Simulation summary

formula	symmetry	theory	remark	result
δ-Pd2Al3	P-3m1	DFT (r2SCAN)	-	unit-cell volume 79.46 Å³; number of formula units Z 1
Al4SiCN4	R3m	HSEsol	-	unit-cell volume (hexagonal axes) 307.5 Å³; number of atoms in the cell 30; volume per atom 10.25 Å³
GeSe	Cmc2_1	rVV10	-	unit-cell volume 218.8 Å³; number of atoms in the cell 8; volume per atom 27.35 Å³
alpha-Ti2O3	-	DFT-PBEsol	-	unit-cell volume (hexagonal axes, Z = 6) 307.0 Å³
PbCd5Te3S3	P1	PBEsol+D3(BJ)	-	unit-cell volume (12 atoms) 353.7 Å³; volume per atom 29.48 Å³
CaZrMn2Co2	Imm2	DFT (r2SCAN)	doubtful: it relaxed to a cell whose proportions differ from the given one's by over 8%	unit-cell volume (12 atoms) 197.0 Å³
W2RuB	Cmcm	DFT (r2SCAN)	-	unit-cell volume (Z = 4) 202.7 Å³
NaLiMgS2	P3m1	PET-MAD-S 1.6 (machine-learned potential)	-	unit-cell volume (Z = 1) 97.36 Å³; volume per atom 19.47 Å³
HfGe	P2_1/m	DFT (r2SCAN)	-	unit-cell volume (Z = 6) 217.8 Å³; volume per atom 18.15 Å³
Ti3AuO	Cmcm	DFT (r2SCAN)	-	unit-cell volume (20 atoms) 281.6 Å³
Sn3HfO8	P2	DFT-PBE	-	unit-cell volume 150.4 Å³; number of atoms in the cell 12; volume per atom 12.53 Å³
PbSi6CGe6	Cm	DFT-PBEsol	-	unit-cell volume (Z = 2) 569.0 Å³